Calculated properties

LiBeN [P21/c] | DFT-r2SCAN | static permittivity: 9